Calculated properties

Within r²SCAN+rVV10, a bilayer of Ta3IrSe8 is found to have a normal interface stiffness (Knn) of 59.0 GPa/nm, a shear stiffness Ks of 19.1 GPa/nm and a z_min(upper-layer nuclei) − z_max(lower-layer nuclei) of 2.764 Å.